Simulation summary

Formula & Space group & Method & B$_{0}$ [GPa] & experiment \\
\hline
Sr3Ir2O9 & R-3c & r²SCAN & 91 & - \\
Hf4AuCu2Ga & R-3m & MACE-MPA-0 (machine-learned potential) & 123 & - \\
Y3SnB & Pm-3m & GGA-PBEsol & 70 & - \\
Li2O & Fm-3m & BLYP & 78 & bulk modulus = 90 GPa (anti-fluorite) \\
ZrOTe & P4/nmm, tetragonal & r²SCAN+rVV10 & 56 & - \\
DyCuAu & I4mm, tetragonal & GGA-PBEsol & 106 & - \\
GeSe2 & Fd-3m & r²SCAN & 46 & - \\
Hf$_{4}$NH$_{5}$ & R-3m, rhombohedral & r²SCAN & 174 & - \\
Ba2CaCu2ZnO6 & P4/mmm & r²SCAN & 89 & - \\
Ca$_{10}$(PO$_{4}$)$_{6}$Se & P-3, trigonal & r²SCAN & 89 & - \\
MnV$_{3}$O$_{8}$ & C2, monoclinic & r²SCAN+U & 4 & - \\
LaY$_{3}$ & Pm-3m, cubic & GGA-PBEsol & 39 & - \\
Sc$_{2}$Ni$_{3}$Rh$_{3}$ & Pmmm, orthorhombic & r²SCAN & 174 & - \\
Sr$_{4}$Pd$_{3}$P & Pmm2, orthorhombic & r²SCAN & 40 & - \\
Li$_{2}$PtIn & F-43m, cubic & GGA-PBEsol & 82 & - \\
TaMn & Pm-3m, cubic & r²SCAN & 254 & - \\